{"compound": "η-phase (Nb3Ni2Si)", "method": "r²SCAN", "root-mean-square band velocity at EF [10⁵ m/s]": 1.44, "plasma frequency for light polarized along a [eV]": 1.64, "plasma frequency for light polarized along b [eV]": 1.64, "ωp,c [eV]": 1.64}
{"compound": "Sc6Mg2N", "space_group": "Fm-3m", "method": "r²SCAN", "root-mean-square band velocity at EF [10⁵ m/s]": 2.00, "plasma frequency for light polarized along a [eV]": 1.81, "plasma frequency for light polarized along b [eV]": 1.81, "ωp,c [eV]": 1.81}
{"compound": "TiRh7", "space_group": "Fm-3m, #225", "method": "r²SCAN", "root-mean-square band velocity at EF [10⁵ m/s]": 5.67, "plasma frequency for light polarized along a [eV]": 6.86, "plasma frequency for light polarized along b [eV]": 6.86, "ωp,c [eV]": 6.86}
{"compound": "Mg2Cu6Si3", "space_group": "Ibam, #72", "method": "r²SCAN", "root-mean-square band velocity at EF [10⁵ m/s]": 5.44, "plasma frequency for light polarized along a [eV]": 3.68, "plasma frequency for light polarized along b [eV]": 3.95, "ωp,c [eV]": 3.93}
{"compound": "Zr5Se4", "space_group": "I4/m, #87", "method": "r²SCAN", "root-mean-square band velocity at EF [10⁵ m/s]": 2.71, "plasma frequency for light polarized along a [eV]": 2.43, "plasma frequency for light polarized along b [eV]": 2.43, "ωp,c [eV]": 2.43}
{"compound": "Bi5In2O12", "space_group": "C2/m, #12", "method": "r²SCAN", "root-mean-square band velocity at EF [10⁵ m/s]": 1.77, "plasma frequency for light polarized along a [eV]": 0.91, "plasma frequency for light polarized along b [eV]": 2.14, "ωp,c [eV]": 0.47}
{"compound": "SrCu2Ga", "space_group": "Fm-3m, #225", "method": "r²SCAN", "root-mean-square band velocity at EF [10⁵ m/s]": 6.38, "plasma frequency for light polarized along a [eV]": 5.84, "plasma frequency for light polarized along b [eV]": 5.84, "ωp,c [eV]": 5.84}
{"compound": "Ta2O3F3", "space_group": "R-3m, #166", "method": "r²SCAN", "root-mean-square band velocity at EF [10⁵ m/s]": 4.92}